Calculated properties

CaKP in #194 was studied in r²SCAN, where its crystal density equals 2.42 g/cc.